Computed values

Crystal	Space group	Case	Theory	Result
CaGe4O9	C2, no. 5	V_Ca	r²SCAN with HSE06 band edges	no. of unpaired e⁻ (charge +2) 2; no. of unpaired e⁻ (charge +1) 1; no. of unpaired e⁻ (charge 0) 0.00; no. of unpaired e⁻ (charge -1) 1; no. of unpaired e⁻ (charge -2) 0.00
Ca5(BO3)3F	Cm	N on O's site, site 4b at 0.43 0.23 0.24	r²SCAN with HSE06 band edges	no. of unpaired e⁻ (charge +1) 0.00; no. of unpaired e⁻ (charge 0) 1; no. of unpaired e⁻ (charge -1) 0.00